Computed values

We ran r2SCAN+D3(BJ) on Hf<sub>2</sub>TaSe<sub>6</sub> (C2/m) (remark: doubtful: it includes the strain energy of another functional's geometry) and found that its formation energy per atom is -1.31 eV per atom.
We ran r2SCAN-L on BaNi<sub>2</sub>Ge (P6<sub>3</sub>/mmc) (remark: doubtful: it includes the strain energy of another functional's geometry) and found that its formation energy per atom is -0.38 eV per atom.
When BaNiCuGa (R3m) is calculated with r²SCAN, the formation energy per atom is -0.27 eV per atom.
When Fe<sub>4</sub>AlGa<sub>3</sub>Ge<sub>4</sub> (I4mm) is calculated with LDA (remark: doubtful: it includes the strain energy of another functional's geometry), the formation energy per atom is -0.26 eV per atom.